Simulation summary

formula; space group; functional; result
F4MnNa; C2/m; HSE06 hybrid DFT; "unit cell volume (12 atoms) 159.5 Å³; volume per atom 13.29 Å³"
Al3Bi2P; P3m1; vdW-DF3-opt1; unit cell volume (6 atoms) 167.0 Å³
C4Ta5Zr; P3m1; DFT (PBEsol); cell volume (10 atoms) 133.3 Å³
Co3Ga; Cmcm; DFT (PBEsol); "unit-cell volume 175.4 Å³; number of atoms in the cell 16"
Al5TaTiZr; P4/mmm; HSE06 hybrid DFT; "unit-cell volume (8 atoms) 133.8 Å³; volume per atom 16.72 Å³"
Bi2ClInS4; C2/m; vdW-DF-cx; "volume of the unit cell 372.4 Å³; number of formula units Z 2"
rock-salt NSc; Fm-3m; PET-MAD-S 1.6 (machine-learned potential); "unit cell volume (Z = 4) 89.86 Å³; volume per atom 11.23 Å³"
CuLi; P6/mmm; r2SCAN meta-GGA; "unit cell volume 93.72 Å³; number of atoms in the cell 6; volume per atom 15.62 Å³"
In2SSb2SeTe4; P2/m; r2SCAN+D3(BJ); "unit cell volume 294.6 Å³; number of atoms in the cell 10"
RbCO2F; Pnma; r2SCAN meta-GGA; "conventional cell volume (20 atoms) 356.8 Å³; volume per atom 17.84 Å³"
CrSi2; I4/mmm; DFT (PBEsol); "volume of the conventional unit cell (6 atoms) 69.67 Å³; volume per atom 11.61 Å³"
PbW5; Cmmm; MACE-MPA-0 (machine-learned potential); "unit cell volume 206.6 Å³; number of atoms in the cell 12"
Co2VZn; P4/mmm; WC; unit cell volume (4 atoms) 45.37 Å³
Al3As4In4Sb3; R3m; PET-OMAD-S (machine-learned potential); cell volume V (hexagonal axes, Z = 3) 1197 Å³
Ba4CrTiS8; Pmc21; r2SCAN meta-GGA; "unit cell volume 765.5 Å³; number of atoms in the cell 28"
Hf2Ni2IrPt3; Cmmm; r2SCAN meta-GGA; "unit cell volume (16 atoms) 238.4 Å³; volume per atom 14.90 Å³"